Simulation summary

compound	space group	case	method	remark	result
Mg2Sc3	P4/mmm	(100) slab, terminated by 5 Sc, with ScMg4 beneath and, on the other side, ScMg4-terminated, with 5 Sc beneath	DFT (r2SCAN)	-	mean E_surf 1.15 J/m2; average of the principal surface stresses (mean of both faces, tension positive) 1.5 N/m
CuPt3Ba2Si4	P-4m2	-	DFT (r2SCAN)	-	V/N 19.5 Å³ per atom
BaSeS2	P-421m	electrons	r2SCAN with spin–orbit coupling	-	900 K Seebeck coefficient when doped to 1e+18 carriers per cubic centimeter -663 μV/K; 900 K Seebeck coefficient when doped to 1e+19 carriers per cubic centimeter -466 μV/K; 900 K Seebeck coefficient when doped to 1e+20 carriers per cubic centimeter -279 μV/K; 900 K Seebeck coefficient when doped to 1e+21 carriers per cubic centimeter -138 μV/K
Pca21 HfO2(100) on I-42m Zr3GeO8(001)	-	-	r2SCAN+rVV10 with HSE06 band edges	-	hole barrier from HfO2 into Zr3GeO8 0.218 eV; electron barrier from Zr3GeO8 into HfO2 0.544 eV
BN(0001) [P63/mmc] with an YF3(010) [Pnma] overlayer	-	-	r2SCAN+rVV10	-	separation work 0.268 J/m2; shortest distance across the interface 2.82 Å; interfacial dipole energy 0.148 eV
K2NbCl6 (potassium hexachloroniobate(IV))	P4/mnc	-	r2SCAN+rVV10	-	effective valence band density of states (300 K) 6e+19 cm⁻³; VB1–VB2 splitting in the spin channel of the VBM 0.15 eV; energy distance to the opposite-spin VBM 2.58 eV
Y6IrO12	R-3	-	hybrid DFT (HSE06)	-	calculated minimum direct band gap 2.22 eV
Mo2WSe4S2	P3m1	-	DFT (r2SCAN)	-	refractive index n⊥ for polarisation normal to c 3.828; refractive index nc (E ∥ c) 2.331
ZnSr2SeO6	R-3	-	DFT (r2SCAN)	-	crystal density 5.95 g/cm3; decomposition energy ΔEd (compound minus competing phases) 48 meV/atom; cohesive energy (E_coh) 4.46 eV/atom
Sn3CoTe	P21	-	r2SCAN+rVV10	-	bulk modulus K 65 GPa
InPt4	P4/m	-	a learned potential, on slabs that it relaxed and DFT didn't	-	average surface energy of the equilibrium crystal shape from slabs relaxed with a machine-learned potential rather than DFT 2.03 J/m2; surface area share of the dominant form in the equilibrium morphology (slabs relaxed by ML potential, not DFT) 69 %; flatness of the equilibrium crystal shape from slabs relaxed with a machine-learning potential rather than DFT 1; Wulff shape elongation (MLIP-relaxed slabs, no DFT relaxation) 1; sphericity Ψ of the Wulff construction from slabs optimized with a machine-learned interatomic potential and not with DFT 0.93
AgBi2S3Cl	P21/m	electrons	r2SCAN with spin–orbit coupling	The undoped crystal's own electrons and holes change the coefficient by 10 μV/K or more up to 10¹⁹ per cm³ at 900 K, and the second set's often at heavier doping and lower temperature too. Those values hang on the gap, and on giving electrons and holes the same relaxation time. r2SCAN usually makes a gap too narrow. HSE06 gives these bands a gap of 1.16 eV	(PF/τ)_max (300 K, abs(S) ≥ 100 μV/K) 3.7 ×10¹⁰ W/(m K² s)
SnAg2MgTe4	Ama2	-	PBEsol+D3(BJ)	doubtful: it includes the strain energy of another functional's geometry	configurational energy (I-4 ordering taken as zero) 0.769 meV/atom
PtMgP	Pnma	without spin polarization	r2SCAN+rVV10	-	formation enthalpy -0.68 eV/atom
Cd4SSe2Te	P-4m2	external pressure of 6 GPa	Stillinger-Weber (force field)	-	V/N 25.7 Å³ per atom
Zn7MgSe8	F-43m	lanthanum on the magnesium site	DD-RSH-CAM	-	trap level Et − Ev (+/0) 3.14 eV; trap depth Ec − Et (+/0) 0.02 eV